Calculated properties

Within DFT-HSE06, MnNi2Ga [P4/mmm] (remark: doubtful: it relaxed to a cell whose proportions differ from the given one's by over 8%) is found to have a conventional cell volume (Z = 1) of 49.99 Å³ and a volume per atom of 12.50 Å³.

Within DFT-r2SCAN, Fe2NiB2 [P4/mbm] (remark: doubtful) is found to have a unit cell volume of 85.93 Å³ and a number of formula units Z of 2.